V4O7 in P-1 | HSE06 | volume of the conventional unit cell (Z = 2) 221.3 Å³
hexagonal Co2NiGe2 in No. 187 | PBEsol (remark: not the ground state) | volume of the conventional unit cell 62.63 Å³ | number of formula units Z 1 | volume per atom 12.53 Å³
tetragonal NbK3O8 in No. 121 | PBEsol | volume of the unit cell 358.3 Å³ | number of atoms in the cell 24
orthorhombic Sc5GaN6 in No. 38 | PET-MAD-S 1.6 (machine-learned potential) | unit cell volume 310.9 Å³ | number of formula units Z 2 | volume per atom 12.96 Å³
orthorhombic ZnBaOSe in No. 63 | r²SCAN | unit cell volume (Z = 4) 334.7 Å³
Pd2GeSi in P4mm | PET-OMat-S (machine-learned potential) | unit cell volume (4 atoms) 61.14 Å³
orthorhombic C5H5BrClN in No. 29 | r2SCAN+rVV10 | unit-cell volume 634.9 Å³ | number of formula units Z 4
KMoP2Se7 in C2 | r²SCAN | cell volume 641.3 Å³ | number of atoms in the cell 22
tetragonal WMoBa2O8 in No. 82 | r²SCAN | volume of the unit cell (24 atoms) 403.3 Å³ | volume per atom 16.81 Å³
monoclinic AgHg2La8 in No. 12 | PET-MAD-S 1.6 (machine-learned potential) (remark: doubtful: it relaxed to a cell whose proportions differ from the given one's by over 8%) | unit cell volume 702.6 Å³ | number of formula units Z 2
orthorhombic AgTmSe2 in No. 19 | r²SCAN | conventional cell volume 386.1 Å³ | number of formula units Z 4
rhombohedral SnBiPS6 in No. 146 | r²SCAN | cell volume V (hexagonal axes, 27 atoms) 609.0 Å³ | volume per atom 22.55 Å³
ZnBe2Te3 in Cmc21 | r²SCAN | cell volume 587.0 Å³ | number of formula units Z 4
triclinic Ga2CdS3Se in No. 1 | r2SCAN+rVV10 | cell volume V (7 atoms) 162.0 Å³
VNbS4 in Cmmm | MACE-MPA-0 (machine-learned potential) | cell volume (12 atoms) 227.6 Å³ | volume per atom 18.97 Å³
trigonal Li23N8H in No. 156 | HSE06 | unit cell volume 269.8 Å³ | number of formula units Z 1
hexagonal CuLiSb in No. 186 | PET-OMAD-S (machine-learned potential) | unit cell volume (6 atoms) 104.6 Å³ | volume per atom 17.44 Å³
tetragonal Bi2TlLi4K in No. 123 | r²SCAN | unit cell volume 190.7 Å³ | number of formula units Z 1
TiBe in Pm-3m | r²SCAN | unit cell volume 25.10 Å³ | number of atoms in the cell 2 | volume per atom 12.55 Å³
orthorhombic Zn5Sr in No. 62 | r²SCAN | unit-cell volume (Z = 4) 449.3 Å³ | volume per atom 18.72 Å³
tetragonal Ti2MnO6 in No. 109 | r2SCAN+U | volume of the unit cell 725.0 Å³ | number of atoms in the cell 72
trigonal HgCd3S4 in No. 156 | PBEsol | volume of the unit cell 198.9 Å³ | number of formula units Z 1
PbSi7 in Amm2 | r²SCAN | cell volume 354.1 Å³ | number of atoms in the cell 16
monoclinic ThCu2Ba2Se5 in No. 12 | r²SCAN | volume of the unit cell 537.4 Å³ | number of atoms in the cell 20